DFT results

| Formula | Symmetry | Theory | Result |
|---|---|---|---|
| RbTl4F5 | I-4 | PBE0 | theoretical minimum direct band gap 4.93 eV; theoretical density 7.15 g/cc |
| LaSeI | R-3m | DD-r²SCANH with spin-orbit coupling | theoretical band gap 3.91 eV |